First-principles data

formula; symmetry; theory; result
CaY2Mg3; P4/mmm; DFT-r2SCAN; "mean Bader basin volume (Ca) 18.0 Å³; mean Bader basin volume (Y) 24.3 Å³; mean Bader basin volume (Mg) 35.6 Å³"
ZrNiRhPt; Pmmm; DFT-r2SCAN; "mean Bader basin volume (Zr) 11.7 Å³; mean Bader basin volume (Ni) 12.2 Å³; mean Bader basin volume (Rh) 16.5 Å³; mean Bader basin volume (Pt) 19.0 Å³"
FeSbS; P21/c; DFT-r2SCAN; "mean Bader basin volume (Fe) 10.7 Å³; mean Bader basin volume (Sb) 20.9 Å³; mean Bader basin volume (S) 17.7 Å³"
ScHf2Sn2; P4/mbm; DFT-r2SCAN; "mean Bader basin volume (Sc) 13.3 Å³; mean Bader basin volume (Hf) 19.7 Å³; mean Bader basin volume (Sn) 30.0 Å³"
C7H5ONS; P2_1; r2SCAN+rVV10; "mean Bader basin volume (C) 10.1 Å³; mean Bader basin volume (H) 5.8 Å³; mean Bader basin volume (O) 13.6 Å³; mean Bader basin volume (N) 13.3 Å³; mean Bader basin volume (S) 31.3 Å³"
C15 NaPt2; -; DFT-r2SCAN; "mean Bader basin volume (Na) 8.3 Å³; mean Bader basin volume (Pt) 22.3 Å³"
RbAcCuO3; C2/m; r2SCAN+U; "mean Bader basin volume (Rb) 25.2 Å³; mean Bader basin volume (Cu) 13.0 Å³; mean Bader basin volume (Ac) 21.5 Å³; mean Bader basin volume (O) 14.6 Å³"
V12MnGe3; Pmmm; DFT-r2SCAN; "mean Bader basin volume (V) 11.7 Å³; mean Bader basin volume (Mn) 15.7 Å³; mean Bader basin volume (Ge) 18.2 Å³"
CoIr3; R-3m; DFT-r2SCAN; "mean Bader basin volume (Co) 10.2 Å³; mean Bader basin volume (Ir) 14.6 Å³"
Sn3SbAs2; Fmm2; r2SCAN+rVV10; "mean Bader basin volume (Sn) 24.1 Å³; mean Bader basin volume (Sb) 30.5 Å³; mean Bader basin volume (As) 27.4 Å³"
CaYPd4In2; P-6m2; DFT-r2SCAN; "mean Bader basin volume (Ca) 13.5 Å³; mean Bader basin volume (Y) 15.4 Å³; mean Bader basin volume (Pd) 22.9 Å³; mean Bader basin volume (In) 21.4 Å³"
La3Si5; P-62c; DFT-r2SCAN; "mean Bader basin volume (La) 23.3 Å³; mean Bader basin volume (Si) 23.8 Å³"
CoWO3F2; Cmcm; r2SCAN+U; "mean Bader basin volume (Co) 9.8 Å³; mean Bader basin volume (W) 9.0 Å³; mean Bader basin volume (O) 14.9 Å³; mean Bader basin volume (F) 12.7 Å³"
SnMoO4; I41md; DFT-r2SCAN; "mean Bader basin volume (Sn) 9.9 Å³; mean Bader basin volume (Mo) 10.7 Å³; mean Bader basin volume (O) 12.5 Å³"
CuInW2O8; C2/c; DFT-r2SCAN; "mean Bader basin volume (Cu) 10.3 Å³; mean Bader basin volume (In) 11.4 Å³; mean Bader basin volume (W) 9.1 Å³; mean Bader basin volume (O) 12.4 Å³"
Ni2PdGe4; R-3m; DFT-r2SCAN; "mean Bader basin volume (Ni) 12.3 Å³; mean Bader basin volume (Pd) 18.1 Å³; mean Bader basin volume (Ge) 15.9 Å³"